Computed values

Ca3LaSn4 (Pmm2), gap: HSE06, wavelength: 365, period: 100, width: 30, height: 150 by r2SCAN, with independent particles => film's refractive index n at 365 nm 2.30, film's extinction coefficient k at 365 nm 2.61
C3 Nb1 Ti5 (C2/m), gap: HSE06, wavelength: 365, period: 100, width: 30, height: 150 by r2SCAN+rVV10, with independent particles => film's refractive index n at 365 nm 2.86, film's extinction coefficient k at 365 nm 1.92